{"formula": "trigonal strontium zinc oxide (SrZn7O8)", "sg": "P3m1", "xc": "hybrid DFT (HSE06)", "lattice thermal conductivity along the most conductive direction at 300 K from the Boltzmann transport equation with HSE06 [W/mK]": 9.72}
{"formula": "orthorhombic Ti3O3N2", "sg": "Cmcm", "xc": "hybrid DFT (HSE06)", "lattice thermal conductivity along the most conductive direction at 300 K from the Boltzmann transport equation with HSE06 [W/mK]": 11.08}